Calculated properties

crystal, space group, method, result
NiRu₃Si₈, Pm-3m, SCAN, cell volume 170.1 Å³; number of atoms in the cell 12; volume per atom 14.17 Å³
Hg₃Zn₂Te₅, Imm2, Stillinger-Weber (force field), cell volume 629.1 Å³; number of formula units Z 2